Formula & Space group & Case & Theory & Result \\
\hline
Sc$_{2}$C & P-3m1, no. 164 & on the lattice of Ta2C & PET-OMAD-S (machine-learned potential) & lowest zone-centre optic mode frequency (negative when imaginary) 261.2 cm-1 \\
Ga$_{3}$N$_{2}$As & P3m1, no. 156 & - & r2SCAN & average volume per atom 14.8 Å3/atom \\